DFT results

[DFT-r2SCAN] Sc2Ag8Zn in C2/m: optical absorption per unit volume of a small spherical particle in water between 400 and 700 nm = 19 μm²/μm³, optical absorption per unit volume of a small spherical particle in water between 700 and 1350 nm = 6.2 μm²/μm³
[DFT-r2SCAN] Mo₃VZr₂ in No. 166: optical absorption per unit volume of a small spherical particle in water between 400 and 700 nm = 9.5 μm²/μm³, optical absorption per unit volume of a small spherical particle in water between 700 and 1350 nm = 2.9 μm²/μm³
[DFT-r2SCAN] GaInMg₂Ba in No. 107: optical absorption per unit volume of a small spherical particle in water between 400 and 700 nm = 21 μm²/μm³, optical absorption per unit volume of a small spherical particle in water between 700 and 1350 nm = 6.5 μm²/μm³
[DFT-r2SCAN] GaIrNiTa in No. 119: optical absorption per unit volume of a small spherical particle in water between 400 and 700 nm = 9.5 μm²/μm³, optical absorption per unit volume of a small spherical particle in water between 700 and 1350 nm = 2.0 μm²/μm³